At the DFT (r2SCAN) level, FeNi3 (Cmmm) shows a ρλ along the worst axis of 7.97 ×10⁻¹⁶ Ω m² and a spin polarization of the current of 52 %.
According to DFT (r2SCAN), Ti5NbAl6 (Immm, No. 71) has a ρλ along the worst axis of 23.6 ×10⁻¹⁶ Ω m² and a spin polarization of the current of -6 %.
At the DFT (r2SCAN) level, LaCu2Al10 (Fmmm, No. 69) shows a ρλ along the worst axis of 16.8 ×10⁻¹⁶ Ω m².
At the DFT (r2SCAN) level, Ba2Ag3Sn5 (P-4m2, No. 115) shows a ρλ along the worst axis of 61.8 ×10⁻¹⁶ Ω m².
At the DFT (r2SCAN) level, LaMnSi2 (Cmcm) shows a ρλ along the worst axis of 55.2 ×10⁻¹⁶ Ω m².
At the DFT (r2SCAN) level, La4MgAg3 (Pmmm) shows a ρλ along the worst axis of 21.4 ×10⁻¹⁶ Ω m².
According to r2SCAN+rVV10, NiPtTe4 (P2/m) has a ρλ along the worst axis of 19.8 ×10⁻¹⁶ Ω m².
According to DFT (r2SCAN), Ru2GaB (Cmcm, No. 63) has a ρλ along the worst axis of 20.1 ×10⁻¹⁶ Ω m².
At the DFT (r2SCAN) level, Pd6Au5Bi (Immm, No. 71) shows a ρλ along the worst axis of 20.1 ×10⁻¹⁶ Ω m².
At the DFT (r2SCAN) level, Ni4Zn3Ga (Pmma, No. 51) shows a ρλ along the worst axis of 17.0 ×10⁻¹⁶ Ω m².
According to DFT (r2SCAN), Y3IrSi2 (Pnma, No. 62) has a ρλ along the worst axis of 98.1 ×10⁻¹⁶ Ω m² and a spin polarization of the current of 30 %.
At the DFT (r2SCAN) level, ScZrNi2Sn2 (R3m, No. 160) shows a ρλ along the worst axis of 33.5 ×10⁻¹⁶ Ω m².
According to DFT (r2SCAN), Pd6Pt2Au3 (P-1, No. 2) has a ρλ along the worst axis of 12.9 ×10⁻¹⁶ Ω m² and a spin polarization of the current of 40 %.
At the DFT (r2SCAN) level, CaYIr2Ge4 (Immm, No. 71) shows a ρλ along the worst axis of 40.0 ×10⁻¹⁶ Ω m².
At the DFT (r2SCAN) level, Y2Pt4Ga5 (Fmmm, No. 69) shows a ρλ along the worst axis of 31.9 ×10⁻¹⁶ Ω m².
According to DFT (r2SCAN), La2Rh8As (Amm2, No. 38) has a ρλ along the worst axis of 15.4 ×10⁻¹⁶ Ω m².